Q: What does HSE06 hybrid DFT give for Hg3BiClI2 [Pm, no. 6]?
A: The volume of the unit cell is 276.1 Å³ and the number of atoms in the cell is 7.

Task: estimate the HSE06 hybrid DFT result for NaAg2PO4 [I-42m, no. 121].
Answer: volume of the unit cell 217.8 Å³ and number of atoms in the cell 16

Task: estimate the r2SCAN meta-GGA result for titanium iron arsenide (Ti2FeAs) [P2_1/m, no. 11].
Answer: volume of the unit cell 121.4 Å³ and number of atoms in the cell 8

Q: What does DFT (PBEsol) give for CsSnI2Br [Pmmm, no. 47]?
A: The volume of the unit cell is 211.8 Å³, the number of formula units Z is 1 and the volume per atom is 42.35 Å³.

Q: What does r2SCAN meta-GGA give for BaLaFeRuO6 [P-42_1m, no. 113]?
A: The volume of the unit cell (Z = 2) is 249.8 Å³ and the volume per atom is 12.49 Å³.

Q: What does optB88-vdW give for niobium pentaiodide [P-1, no. 2]?
A: The volume of the unit cell is 465.6 Å³, the number of formula units Z is 2 and the volume per atom is 38.80 Å³.

Q: What does SevenNet-l3i5 (machine-learned potential) give for cesium lanthanum zirconium oxide (CsLaZr2O6) [Amm2, no. 38]?
A: The volume of the unit cell is 304.4 Å³ and the number of formula units Z is 2.

Q: What does PBE+D3(BJ) give for titanium tin platinum selenide (TiSnPtSe6) [Cm, no. 8]?
A: The volume of the unit cell (18 atoms) is 398.4 Å³ and the volume per atom is 22.13 Å³.

Q: What does r²SCAN+rVV10 give for TbInZrS5 [C2/m]?
A: The volume of the unit cell is 703.4 Å³ and the number of formula units Z is 4.

Task: estimate the r2SCAN meta-GGA result for intermetallic SrTh3Bi4 [Cmmm, no. 65].
Answer: volume of the unit cell (16 atoms) 563.4 Å³

Q: What does r²SCAN0 give for tetragonal yttrium pyrogermanate?
A: The volume of the unit cell (Z = 4) is 567.2 Å³ and the volume per atom is 12.89 Å³.

Task: estimate the r2SCAN meta-GGA result for Sr2Fe3O6Cl [Fmm2, no. 42].
Answer: volume of the unit cell (Z = 8) 1767 Å³ and volume per atom 18.41 Å³

Q: What does PET-MAD-S 1.6 (machine-learned potential) give for LaRhGa [P-62m]?
A: The volume of the unit cell is 185.1 Å³ and the number of atoms in the cell is 9.

Q: What does r²SCAN+rVV10 give for calcium gadolinium ruthenium oxide (Ca2GdRuO6) [C2/m, no. 12]?
A: The volume of the unit cell (20 atoms) is 260.6 Å³ and the volume per atom is 13.03 Å³.

Task: estimate the GFN1-xTB (tight binding) result for 3C-silver.
Answer: volume of the unit cell 75.65 Å³ and number of atoms in the cell 4

Q: What does r2SCAN meta-GGA give for Ga2Si2O7 [Fdd2, no. 43]?
A: The volume of the unit cell (Z = 8) is 954.8 Å³.

Task: estimate the DFT (PBEsol) result for intermetallic Ru3Ga [Fm-3m, no. 225].
Answer: volume of the unit cell (Z = 4) 218.6 Å³

Task: estimate the r2SCAN meta-GGA result for intermetallic Ta3Ru [P4/mmm, no. 123].
Answer: volume of the unit cell (4 atoms) 67.43 Å³

Task: estimate the r²SCAN+rVV10 result for intermetallic K2Na6Ni3Ga4 [P-3m1, no. 164].
Answer: volume of the unit cell 1812 Å³, number of formula units Z 4 and volume per atom 30.20 Å³

Q: What does r2SCAN meta-GGA give for scandium rhodium telluride (Sc4RhTe) [Pnma, no. 62]?
A: The volume of the unit cell (24 atoms) is 517.9 Å³.

Q: What does SevenNet-l3i5 (machine-learned potential) give for Mg2ZnO3 [P-6m2]?
A: The volume of the unit cell (Z = 2) is 138.5 Å³.

Q: What does r²SCAN+rVV10 give for gallium oxybromide [Pca2_1, no. 29]?
A: The volume of the unit cell is 253.2 Å³, the number of atoms in the cell is 12 and the volume per atom is 21.10 Å³.

Task: estimate the PET-OMat-S+D3(BJ) (machine-learned potential) result for Al2TeSe [R3m].
Answer: volume of the unit cell (hexagonal axes) 328.4 Å³, number of formula units Z 3 and volume per atom 27.37 Å³

Q: What does r²SCAN+rVV10 give for intermetallic YCd3 [Fm-3m, no. 225]?
A: The volume of the unit cell is 356.8 Å³ and the number of atoms in the cell is 16.